At the HSE level, antimony selenoiodide in C2/m, no. 12 shows a calculated least direct gap of 1.71 eV.
At the an independent-particle absorption spectrum (r²SCAN+rVV10, shifted to HSE06's gap) level, Rb4Hg3Sn3F18 in C2/m, no. 12 shows a birefringence at 589 nm of 0.435, a refractive index at 589 nm of 1.78 and a calculated height of the onset of absorption above the band gap of 0.03 eV.
According to r²SCAN, Ti6C in P-3m1, no. 164 has a density of 4.55 g/cm³, a cohesive energy of 5.38 eV/atom and a states at Fermi level of 0.722 per eV per atom.
At the a learned potential, harmonic, on a structure that the potential relaxed and DFT didn't level, LiH3SeO5 in Cc, no. 9 shows a lowest optical phonon at Γ (negative if imaginary) by a learned potential of 30 cm⁻¹, a highest phonon at Γ without the LO shift by a learned potential of 3090 cm⁻¹, a lowest phonon among the waves that double the cell (negative if imaginary) by a learned potential of 21 cm⁻¹, a most imaginary phonon (negative, or 0 if there is none) by a learned potential of 0 cm⁻¹, a top of the phonon spectrum by a learned potential of 3108 cm⁻¹ and a mean phonon frequency by a learned potential of 803 cm⁻¹.